Computed values

Mg3Au2Ga3 in Cmcm, orthorhombic was studied in r2SCAN, where its bandwidth of hyperbolic dispersion equals 0.00 eV and its average interband contribution to Im(ε) in the 800–2500 nm range equals 51.

Y2NiSn6 in Cmmm was studied in r2SCAN, where its bandwidth of hyperbolic dispersion equals 0.00 eV and its average interband contribution to Im(ε) in the 800–2500 nm range equals 38.

CaMgAl in Amm2, orthorhombic was studied in r2SCAN, where its bandwidth of hyperbolic dispersion equals 0.00 eV and its average interband contribution to Im(ε) in the 800–2500 nm range equals 52.

ScRhZn11 in C2/m, monoclinic was studied in r2SCAN, where its bandwidth of hyperbolic dispersion equals 0.00 eV and its average interband contribution to Im(ε) in the 800–2500 nm range equals 52.

Sr2Au3Ga4Sn in P-4m2 was studied in r2SCAN, where its bandwidth of hyperbolic dispersion equals 0.00 eV and its average interband contribution to Im(ε) in the 800–2500 nm range equals 38.

MgZr2Mn in P4/mmm, tetragonal was studied in r2SCAN, where its bandwidth of hyperbolic dispersion equals 0.00 eV and its average interband contribution to Im(ε) in the 800–2500 nm range equals 29.

Within r2SCAN, ordered Ta0.75Nb0.25 in P4/mmm, tetragonal is found to have a bandwidth of hyperbolic dispersion of 0.00 eV and an average interband contribution to Im(ε) in the 800–2500 nm range of 7.3.

SrNi2Cu in R3m, rhombohedral was studied in r2SCAN, where its bandwidth of hyperbolic dispersion equals 0.00 eV and its average interband contribution to Im(ε) in the 800–2500 nm range equals 18.

Within r2SCAN, Pt5InSn in P4/mmm, tetragonal is found to have a bandwidth of hyperbolic dispersion of 0.00 eV and an average interband contribution to Im(ε) in the 800–2500 nm range of 40.

GdCu2Zn3 in P6/mmm, hexagonal was studied in r2SCAN, where its bandwidth of hyperbolic dispersion equals 0.00 eV and its average interband contribution to Im(ε) in the 800–2500 nm range equals 40.

SrPdAgGa2 in P4/nmm, tetragonal was studied in r2SCAN, where its bandwidth of hyperbolic dispersion equals 0.00 eV and its average interband contribution to Im(ε) in the 800–2500 nm range equals 39.

Within r2SCAN, Nb12PtIn3 in Pmmm is found to have a bandwidth of hyperbolic dispersion of 0.00 eV and an average interband contribution to Im(ε) in the 800–2500 nm range of 57.

Within r2SCAN, V12P7 in P-6, hexagonal is found to have a bandwidth of hyperbolic dispersion of 0.00 eV and an average interband contribution to Im(ε) in the 800–2500 nm range of 58.

Ag3Zn2In2 in P-1, triclinic was studied in r2SCAN, where its bandwidth of hyperbolic dispersion equals 0.00 eV and its average interband contribution to Im(ε) in the 800–2500 nm range equals 53.

Within r2SCAN, Y2Cu2Sn in Immm, orthorhombic is found to have a bandwidth of hyperbolic dispersion of 0.00 eV and an average interband contribution to Im(ε) in the 800–2500 nm range of 32.

Within r2SCAN, PrPdCd in P-62m, hexagonal is found to have a bandwidth of hyperbolic dispersion of 0.00 eV and an average interband contribution to Im(ε) in the 800–2500 nm range of 39.

Within r2SCAN, ordered LaGa0.5Al3.5 in P4mm, tetragonal is found to have a bandwidth of hyperbolic dispersion of 0.00 eV and an average interband contribution to Im(ε) in the 800–2500 nm range of 42.

BaTi2Nb2O6 in P4/mmm was studied in r2SCAN+U, where its bandwidth of hyperbolic dispersion equals 0.25 eV and its average interband contribution to Im(ε) in the 800–2500 nm range equals 10.

V2Rh9Zn in P4/mmm, tetragonal was studied in r2SCAN, where its bandwidth of hyperbolic dispersion equals 0.00 eV and its average interband contribution to Im(ε) in the 800–2500 nm range equals 77.

Y5CTe5 in C2/m, monoclinic was studied in r2SCAN+rVV10, where its bandwidth of hyperbolic dispersion equals 0.09 eV and its average interband contribution to Im(ε) in the 800–2500 nm range equals 0.80.